| crystal | symmetry | functional | film k at 365 nm | Re(ñ) of the film at 365 nm |
|---|---|---|---|---|
| Rh4HfSc3SbTe3 | No. 111 | r2SCAN with the gap of HSE06, with independent particles | 2.28 | 3.57 |
| Laves phase Fe3U2Ge | No. 194 | r2SCAN, with independent particles | 3.10 | 2.88 |